| crystal | symmetry | functional | result |
|---|---|---|---|
| CrNiB3 | Cmcm | r²SCAN | bulk modulus 256 GPa |
| TeSe2 | P2_1, monoclinic | r²SCAN+SOC | valence spin splitting 85 meV; conduction spin splitting 83 meV |
| La2IrZn3 | Cm | r²SCAN | resistivity times mean free path along worst axis 25.9 ×10⁻¹⁶ Ω m² |
| BaSr4In | P4/mmm | r²SCAN | nearest neighbours (Sr–In) 3.52 Å; nearest neighbours (Sr–Sr) 3.98 Å; nearest neighbours (Ba–Ba) 4.10 Å |